Simulation summary

rev-vdW-DF2 run on InAl5As6 (P3m1) finished: volume of the unit cell (12 atoms) = 293.3 Å³
PET-MAD-S 1.6 (machine-learned potential) run on ordered Mg0.5Cd0.5Ge0.5Si0.5O3 (R3) finished: cell volume V (hexagonal axes, 30 atoms) = 300.8 Å³
DFT-r2SCAN run on TaVW4Mo2 (P-4m2) finished: cell volume V (8 atoms) = 126.2 Å³
DFT-r2SCAN run on SrRh4Ga3Ge3 (P-6m2) finished: unit cell volume = 183.9 Å³, number of atoms in the cell = 11
DFT-r2SCAN run on PtSn2 (Pnnm) finished: cell volume = 141.4 Å³, number of atoms in the cell = 6, volume per atom = 23.57 Å³
r2SCAN+rVV10 run on BaLaSb2Te6 (P21/c) finished: unit cell volume = 1355 Å³, number of atoms in the cell = 40
r2SCAN+U run on Mn9O8F2 (P2) finished: unit cell volume (Z = 1) = 271.1 Å³, volume per atom = 14.27 Å³
DFT-PBEsol run on KInBiH (P3m1) finished: cell volume (Z = 1) = 112.9 Å³, volume per atom = 28.22 Å³
r2SCAN+rVV10 run on zincblende zinc monosulfide finished: unit cell volume (Z = 4) = 154.7 Å³, volume per atom = 19.34 Å³
HSE12s run on PbZn3S2Se2 (Pmm2) finished: cell volume V (Z = 1) = 198.6 Å³
DFT-PBE run on TiSiO4 (F-43m) finished: unit cell volume (24 atoms) = 500.8 Å³, volume per atom = 20.87 Å³
HSEsol run on Zn16Si16Sb31O (C2) finished: unit cell volume = 3418 Å³, number of formula units Z = 2
DFT-HSE06 run on Fr4RbBr5 (Immm) finished: unit cell volume (Z = 2) = 1014 Å³
DFT (LDA) run on Cs2LiGaH6 (P-3m1) finished: volume of the conventional unit cell (Z = 1) = 146.4 Å³
MACE-MPA-0 (machine-learned potential) run on Sc3WHf3N8 (R-3m) finished: unit-cell volume (hexagonal axes) = 534.5 Å³, number of atoms in the cell = 45
DFT-PBEsol run on hexagonal cerous phosphate finished: unit cell volume = 281.1 Å³, number of atoms in the cell = 18